First-principles data

| compound | symmetry | system | theory | result |
|---|---|---|---|---|
| ZnSiAs2(100) [I-42d]/ZnO(11-20) [P63mc] | - | - | r2SCAN+rVV10 | work of separation W_sep 0.803 J/m2; shortest nearest-neighbor distance across the interface 1.90 Å; interface dipole barrier 0.311 eV |
| GaTh | I41/amd | (001) surface, sites: 1 | RPA, on RPBE's structures | ΔE_H* (RPA) -0.32 eV; ΔE_N* (RPA) -0.82 eV; E_ads(H) − E_ads(N) (RPA) 0.51 eV |